First-principles data

Calculations on Cs2PbNb6Br18 (space group R-3) with r2SCAN+rVV10 yield an electric field gradient Vzz at Cs of 3.08 ×10²¹ V/m², an EFG asymmetry parameter η at the Cs site of 0.00, a magnitude of e²qQ/h at the Cs site of 0.256 MHz, a highest zero-field quadrupole resonance frequency of the Cs nuclei of 0.055 MHz, an electric field gradient Vzz at Pb of -0.66 ×10²¹ V/m² and an EFG asymmetry parameter η at the Pb site of 0.00.
Calculations on Y3MgIr8 (space group R3m) with r2SCAN yield an electric field gradient Vzz at Mg of -0.14 ×10²¹ V/m², an EFG asymmetry parameter η at the Mg site of 0.00, a magnitude of e²qQ/h at the Mg site of 0.650 MHz and a highest zero-field quadrupole resonance frequency of the Mg nuclei of 0.195 MHz.